Calculated properties

| Formula | Space group | Method | Result |
|---|---|---|---|
| B3 MgO | - | PBE | unit cell volume (Z = 4) 101.0 Å³ |
| AgIn | P4/nmm | AM05 | unit cell volume (4 atoms) 81.48 Å³ |
| ZrSeTe | P3m1 | rev-vdW-DF2 | volume of the unit cell 246.9 Å³; number of formula units Z 3 |
| triclinic Mn<sub>2</sub>GeSe<sub>5</sub> | P-1 | r2SCAN+rVV10 | cell volume 367.4 Å³; number of atoms in the cell 16; volume per atom 22.96 Å³ |
| hexagonal Nb<sub>6</sub>Ba<sub>3</sub>Si<sub>4</sub>O<sub>26</sub> | P-62m | r2SCAN | cell volume (39 atoms) 547.2 Å³ |
| monoclinic Ga<sub>2</sub>In<sub>3</sub>Mg<sub>3</sub> | C2/m | r2SCAN | unit-cell volume 345.3 Å³; number of formula units Z 2; volume per atom 21.58 Å³ |
| hexagonal AgCaP | P-62m | SevenNet-0 (machine-learned potential) | cell volume 182.5 Å³; number of atoms in the cell 9; volume per atom 20.27 Å³ |
| tetragonal TiPbO<sub>3</sub> | - | MACE-MPA-0 (machine-learned potential) | unit cell volume (5 atoms) 72.17 Å³; volume per atom 14.43 Å³ |
| Pd | Fm-3m | TPSS | cell volume (4 atoms) 59.54 Å³; volume per atom 14.88 Å³ |
| cubic perovskite MnRbF<sub>3</sub> | - | r2SCAN+U | conventional cell volume 76.45 Å³; number of atoms in the cell 5; volume per atom 15.29 Å³ |
| RuIr2Co | C2/m | MACE-MPA-0 (machine-learned potential) | volume of the conventional unit cell 108.8 Å³; number of formula units Z 2 |
| ThCo2As2 | P4/nmm | r2SCAN | unit cell volume 162.3 Å³; number of atoms in the cell 10 |